Computed values

crystal	space group	method	α_a (300 K) [×10⁻⁶ K⁻¹]	linear thermal expansion coefficient α_b at 300 K [×10⁻⁶ K⁻¹]	coefficient of thermal expansion (CTE) in the c direction at 300 K [×10⁻⁶ K⁻¹]	experimental value
beta-Ta	P-42_1m	DFT (r2SCAN)	3.9	3.9	8.2	Ta (β, P-421m): linear thermal expansion coefficient = 6 10⁻⁶/K (film)